Computed values

## MgPt4 in I4/m
r²SCAN results
total spin magnetization with SOC: 0.00 μB per formula unit

## Ca2Zn5Si in Cmcm
r²SCAN results
electric field gradient (EFG) Vzz at silicon nuclei: -1.30 ×10²¹ V/m²
asymmetry parameter η of the Si EFG tensor: 0.51

## FeSi-type OsSi in P213, 189Os Mössbauer spectrum
r²SCAN results
Os Mössbauer isomer shift with respect to the ¹⁸⁹Ir source: 0.91 mm/s

## K2NaGaP2 in Ibam
r2SCAN+rVV10 results
remark: without LO-TO splitting
highest optical phonon frequency at Γ: 292 cm^-1

## MgInSn2Se5 in Cmc2_1
r2SCAN+rVV10 results
ρλ figure of merit along the worst transport axis: 525 ×10⁻¹⁶ Ω m²

## LaCuH4 in P21/m
r²SCAN results
imaginary part of the dielectric constant due to interband transitions at 0.5 eV: 4.6
imaginary part of the dielectric constant due to interband transitions at 0.75 eV: 4.4
imaginary part of the dielectric constant due to interband transitions at 1 eV: 8.3
imaginary part of the dielectric constant due to interband transitions at 1.25 eV: 14
imaginary part of the dielectric constant due to interband transitions at 1.5 eV: 16
imaginary part of the dielectric constant due to interband transitions at 2 eV: 12

## fluorite CdF2 in Fm-3m, -0.75% uniaxial strain along [111]
G0W0+BSE results
binding energy Eb of the lowest-energy direct exciton: 0.702 eV
index of refraction at 589 nm (excitons included): 1.628
experimental value: unstrained CdF2 (C1 (fluorite), Fm-3m): refractive index 1.56 (at 589 nm)

## ZrTiAs in I4/mmm
r²SCAN results
degree of elongation of the equilibrium particle shape: 1.09
flatness of the Wulff construction: 1
weighted surface energy of the Wulff shape: 1.85 J m-2
E_form (5 nm NP): -0.842 eV/atom
equilibrium crystal shape (ECS) sphericity Ψ: 0.95